{"formula": "NaCuUSe4", "sg": "P21/m", "xc": "r²SCAN", "energy above hull (E_hull) [meV per atom]": 57, "cohesive energy of the solid [eV atom⁻¹]": 3.97, "density of states at the Fermi energy [per eV per atom]": 0.14, "band-structure Sommerfeld coefficient γ_band [mJ/(mol K²)]": 2.31, "density [g/cm³]": 6.32, "formation enthalpy with spin-orbit coupling [eV atom⁻¹]": -1.036}